Computed values

TiW₂ in P3̄m1, trigonal
functional: PBEsol
unit cell volume (3 atoms): 46.79 Å³